Simulation summary

At the r2SCAN+rVV10 level, orthorhombic La3YTe6 (#58) shows an energy above the convex hull of 0.0 meV per atom, an E_coh per atom of 5.04 eV/atom, a ρ of 6.28 g/cc and a ΔHf (incl. SOC) of -1.830 eV/atom.
According to r2SCAN+rVV10, triclinic Bi2CuS3 (#2) has an energy offset between the first and second valence bands of 0.42 eV.
At the r2SCAN level, tetragonal Rb2KAgF6 (#87) shows a mean Bader charge on rubidium atoms of 0.92 e, a mean Bader charge on potassium atoms of 0.89 e, a mean Bader charge on silver atoms of 1.57 e and a mean Bader charge on fluorine atoms of -0.72 e.
At the r2SCAN+SOC level, n-type conduction in rhombohedral GaAlSbAs (#160) (remark: The undoped crystal's own electrons and holes change the coefficient by 10 μV/K or more up to 10¹⁹ per cm³ at 300 K, up to 10¹⁹ at 600 K and up to 10¹⁹ at 900 K, and the second set's often at heavier doping and lower temperature too. Those values hang on the gap, and on giving electrons and holes the same relaxation time. r2SCAN usually makes a gap too narrow. HSE06 gives these bands a gap of 0.04 eV; Its coefficient falls faster with doping than any band allows, so the sums have failed) shows a Seebeck coefficient S at T = 300 K and doping concentration 1e+18 cm⁻³ of -49 uV/K, a Seebeck coefficient S at T = 300 K and doping concentration 1e+19 cm⁻³ of -104 uV/K and a Seebeck coefficient S at T = 300 K and doping concentration 1e+20 cm⁻³ of -27 uV/K.
According to r2SCAN with HSE06 band edges, a chlorine-for-oxygen substitution (Cl_O) in monoclinic LuNbO4 (#13) (site 4g at 0.25 0.07 0.59) (remark: further charges may be stable) has a spectral width of the emission at T = 300 K (h⁺ capture, initial q = 0) of 0.58 eV.
At the r2SCAN level, SrMg5Ge2 (Immm) shows an absorption cross section per particle volume (C_abs/V) for a small sphere immersed in water, 400 to 700 nm of 11 μm²/μm³ and an absorption cross section per particle volume (C_abs/V) for a small sphere immersed in water, 700 to 1350 nm of 4.2 μm²/μm³.
According to r2SCAN, monoclinic Ba2As2O5 (#14) has a square root of the per-axis mean-square displacement (MSD) of Ba at 0 K of 0.039 Å, a square root of the per-axis mean-square displacement (MSD) of As at 0 K of 0.042 Å and a square root of the per-axis mean-square displacement (MSD) of O at 0 K of 0.068 Å.
According to r2SCAN, half-Heusler ScPdBi (remark: without LO-TO splitting) has an ω_max(Γ) of 193 cm⁻¹.
At the r2SCAN level, PuRuB2 (Pnma) shows a mean Bader charge on plutonium atoms of 1.35 e, a mean Bader charge on ruthenium atoms of -0.28 e and a mean Bader charge on boron atoms of -0.53 e.
At the HSE12s level, RhPt2Zn (P4/mmm) shows a computed bandgap energy of 0.00 eV.
At the HSE06 level, D022 TaPd3 (I4/mmm) (+1.5% biaxial strain in the (001) plane) (remark: without LO-TO splitting) shows an ω_max(Γ) of 206 cm⁻¹.
According to r2SCAN+rVV10, LaMg2(111) (Fd-3m) on a Sr2Si(100) (Pnma) substrate (remark: this method failed a lab check: work of separation) has an ideal work of separation of 0.93 J/m².